crystal	space group	functional	remark	result
NaTl2UI8	P2/m	r²SCAN+U	-	total spin moment per formula unit 0.00 μB
As2SeTe2	R-3m	rev-vdW-DF2	-	net magnetic moment 0.00 μB per formula unit
Mn2Fe3 intermetallic	Fmmm	DFT (PBEsol)	another spin order may be lower	magnetic moment per formula unit 7.77 μB
cesium lithium manganese arsenide CsLiMnAs2	I-4m2	r2SCAN meta-GGA	-	magnetic moment per formula unit 3.0 μB
PtS3Se5V3	P3m1	r²SCAN+rVV10	another spin order may be lower	magnetic moment 3.14 μB per formula unit
Cs8In2Na2OS7	P1	r²SCAN+rVV10	-	magnetic moment per formula unit 0.00 μB
V3S2Se3Te	Cm	rVV10	another spin order may be lower	magnetic moment 2.48 μB per formula unit
Sc5NbGa6 intermetallic	C2/m	r2SCAN meta-GGA	-	total spin moment 0.00 μB/formula unit
TaGa intermetallic	Cmmm	r2SCAN meta-GGA	-	magnetic moment 0.00 μB per formula unit
copper manganese oxide Cu2MnO4	P2_1/c	r2SCAN meta-GGA	-	total spin moment per formula unit 1.00 μB
ErCoSi2	I41/amd	r²SCAN+rVV10	4f moments left out	total magnetic moment 0.00 μB/formula unit
Cu2CoGa intermetallic	Fm-3m	DFT (PBEsol)	another spin order may be lower	magnetic moment 0.63 μB per formula unit
strontium tungsten molybdenum oxide Sr2WMoO6	Fm-3m	PBEsol+U	another spin order may be lower	total magnetic moment 2.0 μB/formula unit
potassium barium bismuth phosphide KBa4BiP2	I4/mcm	r²SCAN+rVV10	-	magnetic moment per formula unit 0.00 μB
Ba2ZnSn3	Fmmm	r2SCAN meta-GGA	-	magnetic moment 0.00 μB/formula unit
Ti4Cu5Ni	P4/mmm	DFT (PBE)	doubtful; another spin order may be lower	total magnetic moment per formula unit 2.93 μB
strontium manganese oxide SrMn7O8	P2_1	r²SCAN+U	-	magnetic moment 0.00 μB/formula unit
V6CrAl intermetallic	Amm2	r2SCAN meta-GGA	-	total moment μ_tot 0.00 μB per formula unit
S3SbTl3	R3m	r²SCAN+rVV10	-	total magnetic moment 0.00 μB/formula unit
zinc hafnium titanium nitride Zn2HfTiN4	Pmn2_1	r2SCAN meta-GGA	-	magnetic moment 0.00 μB/formula unit
orthorhombic F2Sn	-	r²SCAN+rVV10	-	net moment 0.00 μB/formula unit
barium palladium hydride Ba2PdH6	I4/mmm	r2SCAN meta-GGA	-	total magnetic moment 0.00 μB per formula unit
copper tantalum sulfide CuTa2S6	C2/m	r²SCAN+rVV10	-	net magnetic moment per f.u. 0.00 μ_B
Nb3Pd2Pt6Au	C2/m	r2SCAN meta-GGA	-	total spin moment per formula unit 0.00 μB